CdI2-type HfS2 (temperature: 300) was studied in HSE06+D3, where its c-axis κl at room temperature obtained by solving the BTE at the HSE06 level equals 4.54 W m⁻¹ K⁻¹.